Computed values

crystal & symmetry & functional & remark & result \\
\hline
BeAu2SiSe4 & I-42m & r²SCANh & - & volume of the conventional unit cell 352.4 Å³; number of atoms in the cell 16 \\
CuAuCrO5 & Pnma & r²SCAN+U & - & volume of the conventional unit cell 443.5 Å³; number of formula units Z 4 \\
LiNiWCl6 & P2221 & r²SCAN+U+rVV10 & - & volume of the conventional unit cell (Z = 2) 401.2 Å³ \\
Mo3In & P4/mmm & optB88-vdW & - & volume of the conventional unit cell (Z = 1) 68.96 Å³ \\
InGa3Sb4 & P-43m & WC & - & volume of the conventional unit cell 240.6 Å³; number of formula units Z 1 \\
LaB2 & I4/mmm & PET-OMat-S (machine-learned potential) & - & volume of the conventional unit cell (Z = 2) 114.4 Å³; volume per atom 19.07 Å³ \\
Ca2Fe6O11 & R32 & r²SCAN+U & - & volume of the conventional unit cell (hexagonal axes, 171 atoms) 2009 Å³ \\
Sr2ZrTiO6 & I4/m & DFT-PBEsol & - & volume of the conventional unit cell (20 atoms) 255.2 Å³ \\
half-Heusler NbCoSn & - & DFT-PBEsol & - & volume of the conventional unit cell 204.5 Å³; number of formula units Z 4 \\
La3Co3Sb4 & I-43d & DFT-PBE & - & volume of the conventional unit cell (40 atoms) 935.6 Å³ \\
chalcopyrite LiInSe2 & I-42d & DFT (r2SCAN) & - & volume of the conventional unit cell (16 atoms) 420.6 Å³; volume per atom 26.29 Å³ \\
Ba3GaAs3 & Cmce & r²SCAN+rVV10 & - & volume of the conventional unit cell 1814 Å³; number of atoms in the cell 56 \\
Sn3Si2C & I-4m2 & SevenNet-l3i5 (machine-learned potential) & - & volume of the conventional unit cell (12 atoms) 280.3 Å³ \\
MoO3-II & P21/m & r²SCAN+U & - & volume of the conventional unit cell (Z = 2) 103.8 Å³ \\
BaSnTi2O6 & Amm2 & SevenNet-0 (machine-learned potential) & - & volume of the conventional unit cell (20 atoms) 271.8 Å³ \\
Ca4BiTe2Br & I4/mmm & r²SCAN+D4 & - & volume of the conventional unit cell (16 atoms) 509.6 Å³ \\
Sn3TeSe2 & Pnma & r²SCAN+rVV10 & - & volume of the conventional unit cell (24 atoms) 694.3 Å³ \\
MnP-type FeAs & Pnma & DFT-PBEsol & - & volume of the conventional unit cell (Z = 4) 103.3 Å³ \\
AuCu4Ag2In2 & C2/m & PET-OMat-S (machine-learned potential) & - & volume of the conventional unit cell 290.0 Å³; number of formula units Z 2 \\
Ta5CN4 & R-3m & hybrid DFT (HSE06) & - & volume of the conventional unit cell (hexagonal axes) 319.6 Å³; number of atoms in the cell 30; volume per atom 10.65 Å³ \\
CaNiP2O7 & P-1 & r²SCAN+U & - & volume of the conventional unit cell (22 atoms) 248.8 Å³ \\
KVBr6 & F-43m & PET-OMat-S (machine-learned potential) & - & volume of the conventional unit cell 1151 Å³; number of atoms in the cell 32 \\
CoO(OH) & Fdd2 & r²SCAN+rVV10 & - & volume of the conventional unit cell (Z = 16) 431.4 Å³ \\
CuFe2IO6 & R3 & DFT-PBEsol & not the ground state & volume of the conventional unit cell (hexagonal axes, 30 atoms) 338.5 Å³ \\